Computed values

PdCo3Fe4 (I4/mmm), (100) face, 5.8 Å film / HSE06 / vacuum work function 4.62 eV